compound & space group & method & offset of the lowest direct bandgap above the fundamental bandgap (HSE06 hybrid functional with spin–orbit interaction) [eV] & HSE06 band gap reduction due to spin-orbit coupling [eV] \\
\hline
rucklidgeite (PbBi2Te4) & R-3m & HSE06 with spin-orbit coupling & 0.00 & 1.06 \\
Tl2ZnSnSe4 & I-42m & HSE06 with spin-orbit coupling & 0.00 & 0.20 \\
orthorhombic LiAuS & #70 & HSE06 with spin-orbit coupling & 0.00 & 0.33 \\
orthorhombic K2PtAs2 & #63 & HSE06 with spin-orbit coupling & 0.00 & 0.01 \\
paraelectric SbSI & - & HSE06 with spin-orbit coupling & 0.13 & 0.23 \\
antifluorite Rb2O & Fm-3m & HSE06 with spin-orbit coupling & 0.66 & 0.01 \\